{"compound": "C13H17BrCl2N2OPtS", "space_group": "P-1", "method": "r2SCAN+rVV10 shifted to the HSE06 gap", "static refractive index n(0)": 1.80, "clamped-ion dielectric permittivity ε(∞)": 3.25, "real part of the complex refractive index at 589 nm": 1.84, "long-wavelength birefringence": 0.133, "Δn at 589 nm": 0.150, "Abbe number": 29}
{"compound": "NaGdTe2", "space_group": "#166", "method": "r2SCAN+rVV10 shifted to the HSE06 gap", "static refractive index n(0)": 2.64, "clamped-ion dielectric permittivity ε(∞)": 6.98, "real part of the complex refractive index at 589 nm": 3.06, "long-wavelength birefringence": 0.182, "Δn at 589 nm": 0.414, "direct optical absorption onset E_onset at 1 μm⁻¹ [eV]": 2.19}
{"compound": "CdFePa2O8", "space_group": "#82", "method": "r2SCAN shifted to the HSE06 gap", "static refractive index n(0)": 2.46, "clamped-ion dielectric permittivity ε(∞)": 6.07, "real part of the complex refractive index at 589 nm": 2.71, "long-wavelength birefringence": 0.094, "Δn at 589 nm": 0.354, "direct optical absorption onset E_onset at 1 μm⁻¹ [eV]": 1.82}
{"compound": "Ag2MgF4", "space_group": "#139", "method": "r2SCAN shifted to the HSE06 gap", "static refractive index n(0)": 1.63, "clamped-ion dielectric permittivity ε(∞)": 2.65, "real part of the complex refractive index at 589 nm": 1.65, "long-wavelength birefringence": 0.024, "Δn at 589 nm": 0.029, "Abbe number": 43}
{"compound": "Ca2GeP2", "space_group": "Cmc21", "method": "r2SCAN shifted to the HSE06 gap", "static refractive index n(0)": 3.36, "clamped-ion dielectric permittivity ε(∞)": 11.3, "real part of the complex refractive index at 589 nm": 4.06, "long-wavelength birefringence": 0.175, "Δn at 589 nm": 0.259, "direct optical absorption onset E_onset at 1 μm⁻¹ [eV]": 1.05}
{"compound": "CdSn2S3", "space_group": "Imm2", "method": "r2SCAN+rVV10 shifted to the HSE06 gap", "static refractive index n(0)": 3.14, "clamped-ion dielectric permittivity ε(∞)": 9.83, "real part of the complex refractive index at 589 nm": 3.73, "long-wavelength birefringence": 0.058, "Δn at 589 nm": 0.332, "direct optical absorption onset E_onset at 1 μm⁻¹ [eV]": 1.41}
{"compound": "Mg6VO8", "space_group": "#225", "method": "r2SCAN+U shifted to the HSE06 gap", "static refractive index n(0)": 1.80, "clamped-ion dielectric permittivity ε(∞)": 3.26, "real part of the complex refractive index at 589 nm": 1.84, "Abbe number": 27, "direct optical absorption onset E_onset at 1 μm⁻¹ [eV]": 3.04, "computed E_onset − Eg [eV]": 0.28}
{"compound": "Gd3OsO7", "space_group": "#38", "method": "r2SCAN shifted to the HSE06 gap", "static refractive index n(0)": 2.24, "clamped-ion dielectric permittivity ε(∞)": 5.03, "real part of the complex refractive index at 589 nm": 2.38, "long-wavelength birefringence": 0.120, "Δn at 589 nm": 0.246, "direct optical absorption onset E_onset at 1 μm⁻¹ [eV]": 2.63}
{"compound": "Cs4UBr7", "space_group": "C2/m", "method": "r2SCAN+U shifted to the HSE06 gap", "static refractive index n(0)": 1.68, "clamped-ion dielectric permittivity ε(∞)": 2.84, "real part of the complex refractive index at 589 nm": 1.73, "long-wavelength birefringence": 0.009, "Δn at 589 nm": 0.015, "Abbe number": 13}
{"compound": "BaTa2Se6", "space_group": "#162", "method": "r2SCAN+rVV10 shifted to the HSE06 gap", "static refractive index n(0)": 3.05, "clamped-ion dielectric permittivity ε(∞)": 9.33, "real part of the complex refractive index at 589 nm": 3.85, "long-wavelength birefringence": 0.189, "Δn at 589 nm": 0.337, "direct optical absorption onset E_onset at 1 μm⁻¹ [eV]": 1.71}
{"compound": "NiMn4O8", "space_group": "#12", "method": "r2SCAN+U shifted to the HSE06 gap", "static refractive index n(0)": 2.25, "clamped-ion dielectric permittivity ε(∞)": 5.08, "real part of the complex refractive index at 589 nm": 2.36, "long-wavelength birefringence": 0.332, "Δn at 589 nm": 0.378, "Abbe number": 15}
{"compound": "C24H22Cl2N4O6", "space_group": "#2", "method": "r2SCAN+rVV10 shifted to the HSE06 gap", "static refractive index n(0)": 1.84, "clamped-ion dielectric permittivity ε(∞)": 3.38, "real part of the complex refractive index at 589 nm": 1.92, "long-wavelength birefringence": 0.371, "Δn at 589 nm": 0.479, "direct optical absorption onset E_onset at 1 μm⁻¹ [eV]": 3.12}